We ran r2SCAN+U on TiVO4 (#113) and found that its unit cell volume (12 atoms) is 121.6 Å³ and its volume per atom is 10.13 Å³.

When cubic perovskite CsCaBr3 (#221) is calculated with r2SCAN+rVV10, the unit cell volume is 181.0 Å³ and the number of formula units Z is 1.

When Nd5As2O10Cl (C2/m) is calculated with r²SCAN, the unit cell volume is 576.4 Å³ and the number of formula units Z is 2.

We ran MACE-MPA-0 (machine-learned potential) on La2ScTaO7 (#65) and found that its unit cell volume (Z = 2) is 319.0 Å³.

When Cd3SnSe4 (#221) is calculated with LAK, the cell volume (8 atoms) is 202.9 Å³.

When Hf3RhN (Cmcm) is calculated with r²SCAN, the unit cell volume (Z = 4) is 324.4 Å³.

We ran r2SCAN+U on MnTiO4 (P-421m) and found that its unit cell volume (12 atoms) is 118.3 Å³.

When NaInO2 (#122) is calculated with PBEsol (remark: doubtful: it relaxed to a cell whose proportions differ from the given one's by over 8%), the unit cell volume (Z = 4) is 251.7 Å³.

We ran r²SCAN on LaNiIn5 (#123) and found that its unit cell volume (Z = 1) is 166.0 Å³.

We ran r²SCAN on CsNaCdSe2 (#119) and found that its conventional cell volume is 309.7 Å³ and its number of atoms in the cell is 10.

We ran PET-OMat-S (machine-learned potential) on FeCo8Ni3 (P-31m) and found that its unit cell volume (12 atoms) is 130.7 Å³ and its volume per atom is 10.89 Å³.

When Sc2Zr2O7 (#12) is calculated with r²SCAN, the conventional cell volume (22 atoms) is 322.3 Å³ and the volume per atom is 14.65 Å³.